## TiB2 (10-11) (P6/mmm)/Ni3Ge (111) (Pm-3m)
r2SCAN+rVV10 results
work of separation W_sep: 3.99 J/m²
closest atomic contact across the interface: 2.05 angstrom
junction contact potential: -0.453 eV

## Rh (111)–LiNbO3 (11−20) (lithium niobate type) interface
r2SCAN+rVV10 results
remark: this method failed a lab check: a work of adhesion's change between two substrates
work of separation W_sep: 1.27 J/m²
metal–substrate work of adhesion Wa (not exceeding 2σ_metal): 1.27 J/m²
equilibrium contact angle: 122 deg